tetragonal AgZn2InO4 (space group I-42m), -3% [110] uniaxial strain / HSE06 hybrid DFT / calculated minimum vertical band gap 1.166 eV / strain energy Es 3.444 meV per atom / applied uniaxial stress (σ > 0 for tension) -2.658 GPa
monoclinic NbSn2S6 (space group C2/m), +3% [001] uniaxial strain / SOGGA / N(E) within ~0.2 eV of EF 0.208 states/eV per atom
tetragonal MgCu2SiTe4 (space group I-42m), Ga substituting for Si, 1-in-4 replacement / DFT (PBEsol) / energy of substitution -0.52 eV
triclinic C15H19NO3S (space group P-1) / r2SCAN+rVV10 / electron DOS effective mass 6.5 m_0 / conduction-band effective DOS at 300 K 4.2e+20 per cm³ / spacing of the two lowest CBs 0.00 eV / effective mass of holes 8.9 m_0 / hole density-of-states effective mass 7.8 m_0 / effective density of states in the valence band at 300 K 5.5e+20 per cm³
monoclinic Ca2Pd2Sn3 (space group C2/m), Sn-119 Mossbauer data / r2SCAN meta-GGA / mean isomer shift δ with respect to CaSnO3 or SnO2 1.92 mm/s
monoclinic RbBiMnTe3 (space group P21/m) / r2SCAN+rVV10 / mean Bader effective charge QB of Rb 0.80 e / mean Bader effective charge QB of Bi 0.86 e / mean Bader effective charge QB of Mn 0.89 e / mean Bader effective charge QB of Te -0.85 e
monoclinic AgCu2F6 (space group C2/m) / r2SCAN meta-GGA / silver site moment 0.33 μ_B / copper site moment 0.91 μ_B
Li5Ba2As3 (space group Cmc21) / r2SCAN meta-GGA / number of 5p electrons per barium atom in filled states 6.0 / normalized first moment of the occupied Ba 5p projected density of states about the VBM -13.36 eV / number of 4s electrons per arsenic atom in filled states 1.7 / normalized first moment of the occupied As 4s projected density of states about the VBM -9.36 eV / number of 4p electrons per arsenic atom in filled states 4.9 / normalized first moment of the occupied As 4p projected density of states about the VBM -1.35 eV
film of CoZn13 on SiGe(100) / r2SCAN meta-GGA / interfacial energy per unit area (γ_int) 0.88 J m-2
tetragonal Ti5NbBi2 (space group I4/mmm) / r2SCAN meta-GGA / G-modulus 56.3 GPa / Young's modulus E 145 GPa / Poisson's ratio 0.29 / crystallographic density Dx 8.23 g/cm3 / bulk modulus −V(∂P/∂V) 114 GPa / AU 0.18
tetragonal Sc2AuIn (space group P4/mmm) / r2SCAN meta-GGA / G-modulus 37.8 GPa / Young's modulus E 99.3 GPa / Poisson's ratio 0.31 / crystallographic density Dx 7.96 g/cm3 / bulk modulus −V(∂P/∂V) 88.6 GPa / AU 1.3
trigonal FrNaPbF6 (space group P312) / r2SCAN meta-GGA / E_hull 23 meV per atom / crystallographic density Dx 4.74 g/cm3 / spin-orbit-corrected formation energy per atom -2.543 eV per atom